Calculated properties

| compound | space group | theory | remark | conduction-band effective mass [m_0] |
|---|---|---|---|---|
| Sm(SO₄)(OH) | P2₁/c | r2SCAN | - | 2.30 |
| C₁₀H₄O₂S₄ | P1̄ | r²SCAN+D3(BJ) | doubtful | 2.56 |
| LiVO₂F₂ | P2₁/c | r2SCAN | - | 4.10 |
| B₆AsP₃Sb₂ | P1 | optB86b-vdW | - | 0.30 |